First-principles data

Q: What does r2SCAN give for AgGa₅Y₆ in Cmmm?
A: The Ga 4p electron count per atom (filled states) is 2.3 and the barycentre of the filled part of the Ga 4p band referenced to the Fermi energy is -1.98 eV.

Q: What does r2SCAN give for AgMnSe₄Sn in Imma (remark: doubtful)?
A: The modulus of rigidity (Hill average) is 14.39 GPa, the Hill Young's modulus EH is 39.98 GPa, the Poisson's ratio from the Hill-averaged bulk and shear moduli is 0.389, the longitudinal sound velocity vl (polycrystalline) is 3.686 km/s, the shear sound speed (polycrystalline) is 1.572 km/s and the θD from elastic constants is 182.5 K.

Q: What does WC give for Cs₂H₆NaSc(110) in Fm3̄m (9.4 Å thick)?
A: The VBM depth below vacuum is 4.8 eV.

Q: What does r2SCAN give for Ca₈GeIn₂ in C2/m?
A: The single-crystal elastic constant C11 is 44.2 GPa, the single-crystal elastic constant C12 is 16.7 GPa, the single-crystal elastic constant C13 is 15.3 GPa, the single-crystal elastic constant C22 is 62.1 GPa, the single-crystal elastic constant C23 is 19.1 GPa and the single-crystal elastic constant C33 is 50.6 GPa.